Q: What does PET-OMat-S (machine-learned potential) give for Fe2GaC (C2/m) (remark: not the ground state)?
A: The conventional cell volume (Z = 2) is 85.96 Å³.

Q: What does PBEsol give for Ga2InNi3Ti3 (Amm2)?
A: The conventional cell volume (Z = 2) is 254.5 Å³.

Q: What does r2SCAN give for KFeAs2 (P21/m)?
A: The cell volume V is 194.5 Å³, the number of atoms in the cell is 8 and the volume per atom is 24.31 Å³.

Q: What does r2SCAN+rVV10 give for Cs2W3O12Te (P63)?
A: The cell volume V (36 atoms) is 570.2 Å³.